At the r2SCAN level, Hf3ZrSn2C2 in P3m1 shows a zz component of the Zr electric-field-gradient tensor in its principal axis system of 3.45 ×10²¹ V/m², an electric field gradient asymmetry η at the zirconium nucleus of 0.00, a Zr quadrupolar coupling magnitude of 14.7 MHz and a highest zero-field quadrupole resonance frequency of the Zr nuclei of 4.40 MHz.
According to r2SCAN+rVV10, La$_2$WTe$_6$O$_{18}$ in P3c1 has a zz component of the W electric-field-gradient tensor in its principal axis system of -5.21 ×10²¹ V/m² and an electric field gradient asymmetry η at the tungsten nucleus of 0.00.
At the r2SCAN level, CsBiNb2O7 in Pmc2_1 (at a temperature of 300 K) shows an ω at 50% κ$_{ph}$ accumulation of 38 cm⁻¹ and an ω at 90% κ$_{ph}$ accumulation of 378 cm⁻¹.
According to HSE06, EuZnSi in P6$_3$/mmc has a computed bandgap energy of 0.00 eV.